First-principles data

According to r2SCAN, Ru<sub>7</sub>W (space group P-6m2) has a heat capacity at constant pressure (T = 300 K) of 192.0 J/(mol K), a specific heat (300 K) of 0.215 J/(g K) and a C<sub>el</sub> of 4.0 J/(mol K).
At the r2SCAN level, TaRu3 (space group P-6m2) shows a heat capacity at constant pressure (T = 300 K) of 98.0 J/(mol K), a specific heat (300 K) of 0.203 J/(g K) and a C<sub>el</sub> of 2.8 J/(mol K).
At the r2SCAN level, Co2FeAl (space group Fm-3m) shows a heat capacity at constant pressure (T = 300 K) of 89.6 J/(mol K), a specific heat (300 K) of 0.447 J/(g K) and a C<sub>el</sub> of 0.8 J/(mol K).
At the r2SCAN level, Ta2GaC MAX phase (space group P63/mmc) shows a heat capacity at constant pressure (T = 300 K) of 85.2 J/(mol K), a specific heat (300 K) of 0.192 J/(g K) and a C<sub>el</sub> of 1.2 J/(mol K).
According to r2SCAN, D019 AlTi<sub>3</sub> has a heat capacity at constant pressure (T = 300 K) of 92.8 J/(mol K), a specific heat (300 K) of 0.543 J/(g K) and a C<sub>el</sub> of 2.0 J/(mol K).
At the r2SCAN level, ordered TiGe<sub>1.5</sub>Si<sub>0.5</sub> (space group Pmma) shows a heat capacity at constant pressure (T = 300 K) of 69.9 J/(mol K), a specific heat (300 K) of 0.409 J/(g K) and a C<sub>el</sub> of 0.6 J/(mol K).
According to r2SCAN, Mn3Al10 (space group P63/mmc) has a heat capacity at constant pressure (T = 300 K) of 296 J/(mol K), a specific heat (300 K) of 0.681 J/(g K) and a C<sub>el</sub> of 3 J/(mol K).
At the r2SCAN level, CuGeAsSe (space group R3m) shows a heat capacity at constant pressure (T = 300 K) of 95.2 J/(mol K), a specific heat (300 K) of 0.329 J/(g K) and a C<sub>el</sub> of 0.4 J/(mol K).
At the r2SCAN level, antiperovskite SnSc<sub>3</sub>C shows a heat capacity at constant pressure (T = 300 K) of 110.5 J/(mol K), a specific heat (300 K) of 0.417 J/(g K) and a C<sub>el</sub> of 1.5 J/(mol K).
At the r2SCAN level, ZrS (space group P4/nmm) shows a heat capacity at constant pressure (T = 300 K) of 47.6 J/(mol K), a specific heat (300 K) of 0.386 J/(g K) and a C<sub>el</sub> of 0.8 J/(mol K).
At the r2SCAN level, Ti<sub>5</sub>B<sub>6</sub> (space group Cmmm) shows a heat capacity at constant pressure (T = 300 K) of 190 J/(mol K), a specific heat (300 K) of 0.627 J/(g K) and a C<sub>el</sub> of 3 J/(mol K).
According to r2SCAN, TaTi<sub>7</sub>N<sub>8</sub> (space group Fm-3m) has a heat capacity at constant pressure (T = 300 K) of 309 J/(mol K), a specific heat (300 K) of 0.493 J/(g K) and a C<sub>el</sub> of 5 J/(mol K).
According to r2SCAN, Pd<sub>4</sub>Se (space group P-42<sub>1</sub>c) has a heat capacity at constant pressure (T = 300 K) of 126.0 J/(mol K), a specific heat (300 K) of 0.250 J/(g K) and a C<sub>el</sub> of 1.5 J/(mol K). Experimentally, Pd4Se (P-421c) has a heat capacity of 137 J/(mol K) (298.15 K, calorimetry).
At the r2SCAN level, V<sub>3</sub>B<sub>4</sub> (space group Immm) shows a heat capacity at constant pressure (T = 300 K) of 113.4 J/(mol K), a specific heat (300 K) of 0.579 J/(g K) and a C<sub>el</sub> of 2.1 J/(mol K). As measured, V3B4 (Immm) has a heat capacity of 119.01 J/(mol K) (298 K).
At the r2SCAN level, Nb<sub>5</sub>Si<sub>3</sub> (space group I4/mcm) shows a heat capacity at constant pressure (T = 300 K) of 178.4 J/(mol K), a specific heat (300 K) of 0.325 J/(g K) and a C<sub>el</sub> of 2.4 J/(mol K). In the lab, it shows a heat capacity of 43.349 cal/(mol K) (298 K).
At the r2SCAN level, Ir3Si (space group I4/mcm) shows a heat capacity at constant pressure (T = 300 K) of 95.2 J/(mol K), a specific heat (300 K) of 0.157 J/(g K) and a C<sub>el</sub> of 1.6 J/(mol K).
According to r2SCAN, Au<sub>2</sub>Nb<sub>3</sub> (space group I4/mmm) has a heat capacity at constant pressure (T = 300 K) of 123.5 J/(mol K), a specific heat (300 K) of 0.184 J/(g K) and a C<sub>el</sub> of 2.0 J/(mol K).
According to r2SCAN, TiCuSi (space group Pnma) has a heat capacity at constant pressure (T = 300 K) of 68.4 J/(mol K), a specific heat (300 K) of 0.489 J/(g K) and a C<sub>el</sub> of 1.2 J/(mol K).
At the r2SCAN level, MnMgGe (space group P4/nmm) shows a heat capacity at constant pressure (T = 300 K) of 72.3 J/(mol K), a specific heat (300 K) of 0.476 J/(g K) and a C<sub>el</sub> of 0.6 J/(mol K).
At the r2SCAN level, Al<sub>4</sub>CoLa (space group Pmma) shows a heat capacity at constant pressure (T = 300 K) of 136.8 J/(mol K), a specific heat (300 K) of 0.448 J/(g K) and a C<sub>el</sub> of 1.2 J/(mol K).
According to r2SCAN, Hf3TiN4 (space group Pm-3m) has a heat capacity at constant pressure (T = 300 K) of 161.6 J/(mol K), a specific heat (300 K) of 0.253 J/(g K) and a C<sub>el</sub> of 1.6 J/(mol K).
At the r2SCAN level, FeTaSi (space group Pnma) shows a heat capacity at constant pressure (T = 300 K) of 67.5 J/(mol K), a specific heat (300 K) of 0.254 J/(g K) and a C<sub>el</sub> of 1.2 J/(mol K).
At the r2SCAN level, Cu3AsSe4 (space group I-42m) shows a heat capacity at constant pressure (T = 300 K) of 195.2 J/(mol K), a specific heat (300 K) of 0.336 J/(g K) and a C<sub>el</sub> of 1.6 J/(mol K).
According to r2SCAN, eta-Mn<sub>3</sub>N<sub>2</sub> (space group I4/mmm) has a heat capacity at constant pressure (T = 300 K) of 104.0 J/(mol K), a specific heat (300 K) of 0.540 J/(g K) and a C<sub>el</sub> of 1.0 J/(mol K). When Mn3N2 (I4/mmm) is measured, the heat capacity is 28.87 cal/(mol K) (η, 298 K, calorimetry).